At the r2SCAN + spin-orbit coupling level, PbZrO$_4$ (I4$_1$md, No. 109) shows an undoped Seebeck coefficient at 900 K in the density-of-states scattering model of -760 μV/K.
According to r2SCAN+U + spin-orbit coupling, Zn$_2$Ni$_3$O$_8$ (C2/m, No. 12) (remark: The undoped crystal's own electrons and holes change the coefficient by 10 μV/K or more up to 10¹⁹ per cm³ at 900 K, and the second set's often at heavier doping and lower temperature too. Those values hang on the gap, and on giving electrons and holes the same relaxation time. HSE06 gives these bands a gap of 2.32 eV) has an undoped Seebeck coefficient at 600 K in the density-of-states scattering model of -321 μV/K and an undoped Seebeck coefficient at 900 K in the density-of-states scattering model of -132 μV/K.
At the r2SCAN + spin-orbit coupling level, HoAuGe (P6$_3$mc, No. 186) (remark: The undoped crystal's own electrons and holes change the coefficient by 10 μV/K or more up to 10²⁰ per cm³ at 300 K, up to 10²⁰ at 600 K and up to 10²⁰ at 900 K, and the second set's often at heavier doping and lower temperature too. Those values, of which some even have their sign reversed, hang on the overlap, and on giving electrons and holes the same relaxation time. r2SCAN can close a real gap. In the DFT code and without spin-orbit coupling, HSE06 gives these bands no gap) shows an undoped Seebeck coefficient at 300 K in the density-of-states scattering model of 99 μV/K, an undoped Seebeck coefficient at 600 K in the density-of-states scattering model of 55 μV/K and an undoped Seebeck coefficient at 900 K in the density-of-states scattering model of 40 μV/K.
At the HSE06 + spin-orbit coupling level, SrAgAs (P6$_3$/mmc, No. 194) shows an undoped Seebeck coefficient at 300 K in the density-of-states scattering model of -491 μV/K, an undoped Seebeck coefficient at 600 K in the density-of-states scattering model of -285 μV/K and an undoped Seebeck coefficient at 900 K in the density-of-states scattering model of -202 μV/K.
According to r2SCAN + spin-orbit coupling, LiMg$_2$Tl (Fm$\bar{3}$m, No. 225) (remark: The undoped crystal's own electrons and holes change the coefficient by 10 μV/K or more up to 10²¹ per cm³ at 300 K, up to 10²¹ at 600 K and up to 10²¹ at 900 K, and the second set's often at heavier doping and lower temperature too. Those values, of which some even have their sign reversed, hang on the overlap, and on giving electrons and holes the same relaxation time. r2SCAN can close a real gap. HSE06 gives these bands no gap) has an undoped Seebeck coefficient at 300 K in the density-of-states scattering model of 4 μV/K, an undoped Seebeck coefficient at 600 K in the density-of-states scattering model of 7 μV/K and an undoped Seebeck coefficient at 900 K in the density-of-states scattering model of 11 μV/K.
According to r2SCAN + spin-orbit coupling, CsCu$_2$Sc$_3$Te$_6$ (C2/m, No. 12) (remark: The undoped crystal's own electrons and holes change the coefficient by 10 μV/K or more up to 10¹⁹ per cm³ at 300 K, up to 10¹⁹ at 600 K and up to 10²⁰ at 900 K, and the second set's often at heavier doping and lower temperature too. Those values hang on the gap, and on giving electrons and holes the same relaxation time. r2SCAN usually makes a gap too narrow. HSE06 gives these bands a gap of 0.47 eV) has an undoped Seebeck coefficient at 300 K in the density-of-states scattering model of 184 μV/K, an undoped Seebeck coefficient at 600 K in the density-of-states scattering model of 119 μV/K and an undoped Seebeck coefficient at 900 K in the density-of-states scattering model of 89 μV/K.
At the r2SCAN + spin-orbit coupling level, AgScSe$_2$ (P$\bar{3}$m1, No. 164) (remark: The undoped crystal's own electrons and holes change the coefficient by 10 μV/K or more up to 10¹⁸ per cm³ at 900 K, and the second set's often at heavier doping and lower temperature too. Those values hang on the gap, and on giving electrons and holes the same relaxation time. r2SCAN usually makes a gap too narrow. HSE06 gives these bands a gap of 1.38 eV) shows an undoped Seebeck coefficient at 600 K in the density-of-states scattering model of 667 μV/K and an undoped Seebeck coefficient at 900 K in the density-of-states scattering model of 434 μV/K.
At the HSE06 + spin-orbit coupling level, Hg$_3$BeS$_4$ (I$\bar{4}$2m, No. 121) shows an undoped Seebeck coefficient at 900 K in the density-of-states scattering model of -745 μV/K.